According to r2SCAN+rVV10 with HSE06 band edges, Fm-3m NbN(100) on Ia-3 In2O3(100) (remark: this method failed a lab check: a barrier's change between two metals on one substrate) has a Schottky barrier height for holes of 2.87 eV.

According to r2SCAN with HSE06 band edges, crystalline Ta₃MoN₄ on a-HfO₂, interfacial oxygen 2 nm⁻² (remark: a learned potential made the glass; doubtful) has a Schottky barrier height for holes of 3.88 eV.

According to r2SCAN+rVV10 with HSE06 band edges, a SmRh(110)/SrO(100) stack (remark: this method failed a lab check: a barrier's change between two metals on one substrate; 4f levels left out) has a Schottky barrier height for holes of 3.72 eV.

At the r2SCAN with hybrid band edges level, amorphous AlYO3 on 4H-SiC (remark: a learned potential made the glass) shows a valence band lineup (4H-SiC measured from AlYO₃) of 2.58 eV.

At the r2SCAN+rVV10 with HSE06 band edges level, a PrHg(100)/BiCuS₂(001) stack (remark: this method failed a lab check: a barrier's change between two metals on one substrate; 4f levels left out) shows a Schottky barrier height for holes of 1.09 eV.

At the r2SCAN with hybrid band edges level, amorphous Zn0.9Hf0.1O1.1 on GaN (remark: a learned potential made the glass) shows a valence band lineup (GaN measured from Zn₀.₉Hf₀.₁O₁.₁) of 0.689 eV.

At the r2SCAN with HSE06 band edges level, crystalline Hf₃ScC₄ on a-HfSiO₄, interfacial oxygen 4.5 nm⁻² (remark: a learned potential made the glass; doubtful) shows a Schottky barrier height for holes of 4.858 eV.

According to r2SCAN with HSE06 band edges, CrSi₃ on a-ZrO₂ (remark: a learned potential made the glass; doubtful) has a Schottky barrier height for holes of 4.06 eV.

According to r2SCAN with HSE06 band edges, largely disordered Ca on a-Al₂O₃, interfacial oxygen 4.5 nm⁻² (remark: a learned potential made the glass; doubtful) has a Schottky barrier height for holes of 5.417 eV.

According to r2SCAN with hybrid band edges, a-Hf₀.₈Mg₀.₂O₁.₈ on top of GaN (remark: a learned potential made the glass) has a valence band lineup (GaN measured from Hf₀.₈Mg₀.₂O₁.₈) of 1.065 eV.

According to r2SCAN with hybrid band edges, a-Hf₀.₇Ca₀.₃O₁.₇ on top of GaN (remark: a learned potential made the glass) has a valence band lineup (GaN measured from Hf₀.₇Ca₀.₃O₁.₇) of 1.087 eV.

At the r2SCAN with hybrid band edges level, a-Al₀.₅Zn₀.₅O₀.₉₁N₀.₂₃ on top of GaN (remark: a learned potential made the glass) shows a valence band lineup (GaN measured from Al₀.₅Zn₀.₅O₀.₉₁N₀.₂₃) of 0.484 eV.

According to r2SCAN with hybrid band edges, a-Lu₀.₇Hf₀.₃O₁.₆₅ on top of 4H-SiC (remark: a learned potential made the glass) has a valence band lineup (4H-SiC measured from Lu₀.₇Hf₀.₃O₁.₆₅) of 2.171 eV.

At the r2SCAN with HSE06 band edges level, AlMo on a-ZrO₂ (remark: a learned potential made the glass; doubtful) shows a Schottky barrier height for holes of 4.138 eV.

At the r2SCAN with HSE06 band edges level, crystalline W on a-Al₂O₃, interfacial oxygen 7 nm⁻² (remark: a learned potential made the glass; doubtful) shows a Schottky barrier height for holes of 3.128 eV.

According to r2SCAN+rVV10 with HSE06 band edges, a MnSb(101̄1)/BaH₂(001) stack (remark: this method failed a lab check: a barrier's change between two metals on one substrate) has a Schottky barrier height for holes of 3.15 eV.

At the r2SCAN with HSE06 band edges level, largely disordered RuZr on a-Al₂O₃, interfacial oxygen 2 nm⁻² (remark: a learned potential made the glass; doubtful) shows a Schottky barrier height for holes of 4.723 eV.

At the r2SCAN with HSE06 band edges level, largely disordered BeIr on a-ZrO₂, interfacial oxygen 4.5 nm⁻² (remark: a learned potential made the glass; doubtful) shows a Schottky barrier height for holes of 3.324 eV.

At the r2SCAN with HSE06 band edges level, largely disordered Tl3Ni on amorphous HfO2 with 2 O/nm² between them (remark: a learned potential made the glass; doubtful) shows a Schottky barrier height for holes of 3.642 eV.

According to r2SCAN with HSE06 band edges, crystalline LuZr on amorphous ZrO2 with 2 O/nm² between them (remark: a learned potential made the glass; doubtful) has a Schottky barrier height for holes of 4.401 eV.

According to r2SCAN with HSE06 band edges, crystalline MoNbC2 on amorphous Al2O3 with 4.5 O/nm² between them (remark: a learned potential made the glass; doubtful) has a Schottky barrier height for holes of 3.876 eV.

At the r2SCAN with hybrid band edges level, a-Nd₀.₇Al₀.₃O₁.₅ on top of GaN (remark: a learned potential made the glass; 4f levels left out) shows a valence band lineup (GaN measured from Nd₀.₇Al₀.₃O₁.₅) of 0.905 eV.

At the r2SCAN with hybrid band edges level, a-Zr₀.₈Sr₀.₂O₁.₈ on top of GaN (remark: a learned potential made the glass) shows a valence band lineup (GaN measured from Zr₀.₈Sr₀.₂O₁.₈) of 1.088 eV.

According to r2SCAN with HSE06 band edges, MoOs on a-HfO₂ (remark: a learned potential made the glass; doubtful) has a Schottky barrier height for holes of 3.84 eV.

According to r2SCAN+rVV10 with HSE06 band edges, 1L-BiOI contacted by Pt(111) (remark: this method failed a lab check: a barrier's change between two contacts, against spectra) has a Schottky barrier height for holes of 2.162 eV.

According to r2SCAN with HSE06 band edges, crystalline TaZn on amorphous HfO2 with 7 O/nm² between them (remark: a learned potential made the glass; doubtful) has a Schottky barrier height for holes of 3.88 eV.

According to r2SCAN with HSE06 band edges, largely disordered Al3Hf on amorphous HfSiO4 with 7 O/nm² between them (remark: a learned potential made the glass; doubtful) has a Schottky barrier height for holes of 5.018 eV.

At the r2SCAN with HSE06 band edges level, HfSi3 on amorphous Al2O3 (remark: a learned potential made the glass; doubtful) shows a Schottky barrier height for holes of 4.35 eV.

At the r2SCAN with HSE06 band edges level, Ag3W on amorphous Al2O3 (remark: a learned potential made the glass; doubtful) shows a Schottky barrier height for holes of 4.22 eV.

According to r2SCAN with HSE06 band edges, a Ti₂AlC/In₂AsP(001) Schottky junction (remark: this method failed a lab check: a barrier's change between two contacts on one III–V crystal; this method failed a lab check: a barrier's change between two nitrides or other such compounds on Si or Ge) has a Schottky barrier height for holes of 0.97 eV.

At the r2SCAN+rVV10 with HSE06 band edges level, 1L-Bi₂Te₃ contacted by TaC(100) (remark: this method failed a lab check: a barrier's change between two contacts, against spectra) shows a Schottky barrier height for holes of 1.55 eV.

At the r2SCAN with hybrid band edges level, a-Ho₀.₆Sc₀.₄O₁.₅ on top of 4H-SiC (remark: a learned potential made the glass; 4f levels left out) shows a valence band lineup (4H-SiC measured from Ho₀.₆Sc₀.₄O₁.₅) of 2.496 eV.